First-principles data

monoclinic Ba2SrBeO4 (space group P2_1/c, #14); r²SCAN+rVV10; elastic shear modulus 37 GPa; modulus of elasticity 96 GPa
monoclinic TiV2O7 (space group C2, #5); DFT-r2SCAN; elastic shear modulus 43 GPa; modulus of elasticity 109 GPa
monoclinic ScTi5N4 (space group C2/m, #12); DFT-r2SCAN; elastic shear modulus 133 GPa; modulus of elasticity 329 GPa; Poisson coefficient 0.23; density 4.85 g cm⁻³; bulk modulus 205 GPa; elastic anisotropy (universal index) 0.19
tetragonal La2ScIn3 (space group P4/mmm, #123); DFT-r2SCAN; elastic shear modulus 26.4 GPa; modulus of elasticity 68.5 GPa; Poisson coefficient 0.30; density 6.62 g cm⁻³; bulk modulus 55.8 GPa; elastic anisotropy (universal index) 2.5
Na4RuO4 (space group P-1); DFT-r2SCAN; elastic shear modulus 24 GPa; modulus of elasticity 61 GPa
cubic Ba2RuH6 (space group Fm-3m, #225); DFT-r2SCAN; elastic shear modulus 22.6 GPa; modulus of elasticity 57.9 GPa; Poisson coefficient 0.28; density 4.89 g cm⁻³; bulk modulus 44.5 GPa; elastic anisotropy (universal index) 0.28
Zr5TiZn6 (space group Cmmm); DFT-r2SCAN; elastic shear modulus 51.4 GPa; modulus of elasticity 134 GPa; Poisson coefficient 0.30; density 6.95 g cm⁻³; bulk modulus 112 GPa; elastic anisotropy (universal index) 1.6
tetragonal Zr5Fe4Zn (space group P4/mmm, #123); DFT-r2SCAN; elastic shear modulus 47.0 GPa; modulus of elasticity 125 GPa; Poisson coefficient 0.33; density 7.40 g cm⁻³; bulk modulus 120 GPa; elastic anisotropy (universal index) 0.51
monoclinic RbBC8 (space group Pm, #6); r²SCAN+rVV10; elastic shear modulus 66 GPa; modulus of elasticity 162 GPa
CuC2NH2Br (space group P-1); r²SCAN+D4; elastic shear modulus 6 GPa; modulus of elasticity 17 GPa
monoclinic Sr3Al4Si2 (space group C2/m, #12); DFT-r2SCAN; elastic shear modulus 40.6 GPa; modulus of elasticity 96.2 GPa; Poisson coefficient 0.19; density 3.02 g cm⁻³; bulk modulus 48.3 GPa; elastic anisotropy (universal index) 0.35
orthorhombic BaPtCuAl5 (space group Imm2, #44); DFT-r2SCAN; elastic shear modulus 56.3 GPa; modulus of elasticity 136 GPa; Poisson coefficient 0.21; density 5.71 g cm⁻³; bulk modulus 77.4 GPa; elastic anisotropy (universal index) 0.15
monoclinic Bi4Mn3ScO12 (space group C2, #5); r²SCAN+U; elastic shear modulus 60.1 GPa; modulus of elasticity 150 GPa; Poisson coefficient 0.25; density 8.04 g cm⁻³; bulk modulus 95.0 GPa; elastic anisotropy (universal index) 0.42
monoclinic Cd3(C4O4)2(OH)2 (space group C2/m, #12); r²SCAN+rVV10; elastic shear modulus 19.5 GPa; modulus of elasticity 52.1 GPa; Poisson coefficient 0.34; density 3.72 g cm⁻³; bulk modulus 46.5 GPa; elastic anisotropy (universal index) 2.7
cubic BaPdIn (space group P2_13, #198); DFT-r2SCAN; elastic shear modulus 7.2 GPa; modulus of elasticity 20.4 GPa; Poisson coefficient 0.42; density 6.31 g cm⁻³; bulk modulus 40.4 GPa; elastic anisotropy (universal index) 0.04
tetragonal LaIr2Zn4 (space group P4_2/mnm, #136); DFT-r2SCAN; elastic shear modulus 25.7 GPa; modulus of elasticity 72.0 GPa; Poisson coefficient 0.40; density 10.8 g cm⁻³; bulk modulus 120 GPa; elastic anisotropy (universal index) 1.4
Sc3FeC4 (space group Immm); DFT-r2SCAN; elastic shear modulus 128 GPa; modulus of elasticity 308 GPa
tetragonal Ra8Hg4Sn3Bi (space group P4/mmm, #123); DFT-r2SCAN; elastic shear modulus 15 GPa; modulus of elasticity 38 GPa
tetragonal CaRuPtGe2 (space group I-4m2, #119); DFT-r2SCAN; elastic shear modulus 66.4 GPa; modulus of elasticity 168 GPa; Poisson coefficient 0.26; density 8.81 g cm⁻³; bulk modulus 117 GPa; elastic anisotropy (universal index) 0.21
orthorhombic Sr2NiAuIn4 (space group Amm2, #38); DFT-r2SCAN; elastic shear modulus 26.8 GPa; modulus of elasticity 68.2 GPa; Poisson coefficient 0.27; density 7.44 g cm⁻³; bulk modulus 47.5 GPa; elastic anisotropy (universal index) 0.81
La3Cu2Ag4 (space group C2/m); DFT-r2SCAN; elastic shear modulus 15.7 GPa; modulus of elasticity 43.6 GPa; Poisson coefficient 0.39; density 7.65 g cm⁻³; bulk modulus 59.7 GPa; elastic anisotropy (universal index) 0.64
rhombohedral BiMgMn2O6 (space group R3, #146); r²SCAN+U; elastic shear modulus 40.6 GPa; modulus of elasticity 112 GPa; Poisson coefficient 0.38; density 6.69 g cm⁻³; bulk modulus 157 GPa; elastic anisotropy (universal index) 4.4
Sc4AuPSe2 (space group P2/m); DFT-r2SCAN; elastic shear modulus 41.3 GPa; modulus of elasticity 107 GPa; Poisson coefficient 0.30; density 5.77 g cm⁻³; bulk modulus 88.0 GPa; elastic anisotropy (universal index) 1.2
fluorite-type PtAl2 (space group Fm-3m, #225); DFT-r2SCAN; elastic shear modulus 45 GPa; modulus of elasticity 123 GPa